Calculated properties

| compound | symmetry | functional | remark | result |
|---|---|---|---|---|
| amorphous Zn76In24 oxide | - | r2SCAN+rVV10 | a learned potential made the glass | electronic dielectric constant 4.53; static dielectric constant 13.9 |
| Li₂CdPbBr₆ | R3 | DFT (LDA) | - | mean electronic relative permittivity 4.520; long-wavelength refractive index (mean over directions) 2.126; birefringence (extraordinary less ordinary index) -0.011 |